First-principles data

Ir3Co2Ti3 (P-62m); CHGNet 0.3.0 (machine-learned potential); unit cell volume 112.0 Å³; number of formula units Z 1
CdMg5S6 (C2/m); r²SCAN; unit cell volume 434.9 Å³; number of formula units Z 2
Pt3Fe (Cmmm); MEAM (force field); unit cell volume (Z = 2) 114.0 Å³; volume per atom 14.25 Å³
(PCl4)(ICl2) (P-421m); r2SCAN+rVV10; unit cell volume 480.5 Å³; number of atoms in the cell 16